With r2SCAN+rVV10, we obtain for BiFeO$_{3}$ (11$\bar{2}$0) on a BaMg$_{2}$Sb$_{2}$ (10$\bar{1}$1) substrate a minimum distance across the interface d$_{min}$ of 1.93 angstrom.

Calculations on Ba$_{2}$CaSr$_{3}$Te$_{6}$ in C2/m with r2SCAN+rVV10 yield a 5p-projected electron count per Ba site in the occupied bands of 6.0, a DOS-weighted average of E − E$_{VBM}$ over occupied Ba 5p states of -12.59 eV, a 5s-projected electron count per Te site in the occupied bands of 1.8, a DOS-weighted average of E − E$_{VBM}$ over occupied Te 5s states of -9.61 eV, a 5p-projected electron count per Te site in the occupied bands of 5.4 and a DOS-weighted average of E − E$_{VBM}$ over occupied Te 5p states of -1.23 eV.

Calculations on titanium replacing vanadium (Ti$_\text{V}$) in O$_{11}$Se$_{2}$V$_{2}$ in C2/c with r2SCAN with HSE06 band edges (remark: further charges may be stable) yield a no-phonon line energy for hole trapping by the defect in charge state -1 of 1.90 eV, a relaxation energy for hole capture in charge state -1 of 1.02 eV, a classical barrier ΔE$_{b}$ for non-radiative hole capture in the -1 charge state of 0.19 eV and an emission peak energy for radiative hole capture in charge state -1 of 0.88 eV.

Calculations on Sb$_{3}$Sn in I4/mmm with DFT (LDA) (remark: doubtful) yield an average band velocity magnitude at E$_{F}$ of 8.722 10⁵ m/s.